Calculated properties

Q: What does MACE-MPA-0 (machine-learned potential) give for tetragonal Mn₃Fe₃Sn₂N₂ (space group P4̄m2)?
A: The unit cell volume (10 atoms) is 120.3 Å³.

Q: What does DFT (PBEsol) give for tetragonal La₂ZnSiO₆ (space group P4/mmm)?
A: The unit cell volume (10 atoms) is 111.5 Å³.

Task: estimate the MACE-MPA-0 (machine-learned potential) result for hexagonal TaWMoN₃ (space group P6̄).
Answer: unit cell volume (6 atoms) 64.76 Å³

Task: estimate the DFT (PBE) result for Mg4OSe3 (space group R3m).
Answer: unit cell volume (hexagonal axes) 551.6 Å³, number of atoms in the cell 24 and volume per atom 22.98 Å³

Q: What does EAM (force field) give for WAu4 (space group I4/m)?
A: The unit cell volume is 173.7 Å³ and the number of formula units Z is 2.

Q: What does PET-OMat-S (machine-learned potential) give for orthorhombic Sc₂ZrTe₄ (space group Cmmm)?
A: The unit cell volume is 393.3 Å³, the number of formula units Z is 2 and the volume per atom is 28.09 Å³.

Q: What does DFT (PBEsol) give for LuScMn2Ru2Ge4 (space group C222)?
A: The unit cell volume is 323.7 Å³ and the number of formula units Z is 2.

Task: estimate the SevenNet-l3i5 (machine-learned potential) result for rhombohedral MgZrO₃ (space group R3c).
Answer: unit cell volume (hexagonal axes, Z = 6) 357.4 Å³ and volume per atom 11.91 Å³